Computed values

r2SCAN gives Mg2PdGa3 (P63/mmc, #194) a cell volume of 201.5 Å³ and a number of formula units Z of 2.
PET-OMat-S (machine-learned potential) predicts that HfZr3Mo2Ge4 (Amm2) has a cell volume (20 atoms) of 358.3 Å³.